wurtzite aluminum nitride (P6$_{3}$mc), Al-site Ga next to Al-site Si (Ga$_{Al}$–Si$_{Al}$) / HSE06 (remark: shallow levels aren't counted) / upper limit of the stable charge-state range 1 e / lowest charge at which the defect is stable -1 e
wurtzite gallium nitride, N-site O next to Ga-site Sn (O$_{N}$–Sn$_{Ga}$) / HSE06 (remark: shallow levels aren't counted) / upper limit of the stable charge-state range 2 e / lowest charge at which the defect is stable 0 e
monoclinic hafnium oxide (P2$_{1}$/c), Hf-site Y next to a Li interstitial (Y$_{Hf}$–Li$_{i}$) / HSE06 (remark: shallow levels aren't counted) / upper limit of the stable charge-state range 1 e
beta-silicon nitride (P6$_{3}$/m), H interstitial (H$_{i}$) / HSE06 (remark: shallow levels aren't counted) / upper limit of the stable charge-state range 1 e / lowest charge at which the defect is stable -1 e